{"compound": "Al₂Cu₂Se₃S", "space_group": "C2", "method": "DFT (r2SCAN)", "refractive indices for light polarised (along b)": 2.591}
{"compound": "IrNiCs₂O₆", "space_group": "P-3m1", "method": "r2SCAN+U", "sizes of spin moments (with spin-orbit coupling, Ir) [μB]": 1.02, "sizes of spin moments (with spin-orbit coupling, O) [μB]": 0.22}